According to DFT-r2SCAN, C6KSb3 [No. 164] has a unit cell volume (20 atoms) of 373.0 Å³.

According to DFT-r2SCAN, B1 NY has a cell volume (Z = 4) of 117.4 Å³ and a volume per atom of 14.67 Å³.

At the HSE06+D3(BJ) level, ZrTi2Se6 [R-3] shows a volume of the unit cell (hexagonal axes) of 579.2 Å³ and a number of formula units Z of 3.

At the r2SCAN+D3(BJ) level, YScO3 [P63/mmc] shows a cell volume V of 134.0 Å³ and a number of formula units Z of 2.

At the PET-OMAD-S (machine-learned potential) level, Cd4Hg2S3SeTe2 [No. 8] shows a unit-cell volume (Z = 2) of 682.2 Å³.

At the DFT (LDA) level, F4HgPb [No. 11] shows a volume of the conventional unit cell (Z = 2) of 164.9 Å³.

According to PW91, AlSiTi [No. 43] has a unit cell volume of 371.1 Å³ and a number of formula units Z of 8.

According to DFT-r2SCAN, MgIn3 [Fmmm] has a unit cell volume (Z = 4) of 389.3 Å³.

At the DFT-r2SCAN level, Bi2Sc3Se [No. 70] shows a conventional cell volume (Z = 16) of 2380 Å³ and a volume per atom of 24.79 Å³.

At the WC level, PRuV [No. 216] shows a cell volume V of 174.9 Å³, a number of formula units Z of 4 and a volume per atom of 14.58 Å³.

At the DFT-r2SCAN level, AlMn10N20Si9 [No. 1] shows a cell volume V (Z = 2) of 847.2 Å³.

At the mBEEF level, AlPt12Si3 [No. 123] shows a cell volume V (16 atoms) of 224.5 Å³ and a volume per atom of 14.03 Å³.